PET-OMat-S (machine-learned potential) predicts that Sc3GaAlN5 in I4mm has a volume of the conventional unit cell of 214.7 Å³ and a number of formula units Z of 2.
GGA-PBE gives As2O3 in Ima2 a volume of the conventional unit cell of 281.2 Å³ and a number of formula units Z of 4.
r2SCAN+rVV10 gives Ca3YCoHf5Ti5SnO28 in P1 a cell volume (44 atoms) of 504.7 Å³.
r²SCAN predicts that Ti4WC5 in I4/m has a unit cell volume of 202.2 Å³ and a number of atoms in the cell of 20.
r²SCAN predicts that BaFeBe₂H₈ in R3̄m has a volume of the unit cell (hexagonal axes) of 452.5 Å³ and a number of atoms in the cell of 36.
r2SCAN+rVV10 gives C₆H₄Br₂ in P2₁/c a unit cell volume of 317.8 Å³, a number of formula units Z of 2 and a volume per atom of 13.24 Å³.
r²SCAN predicts that LiYCo₂ in Pmma has a conventional cell volume of 141.6 Å³, a number of formula units Z of 2 and a volume per atom of 17.70 Å³.
HSE gives RhAuCu₄ in F4̄3m a volume of the conventional unit cell of 313.1 Å³ and a number of formula units Z of 4.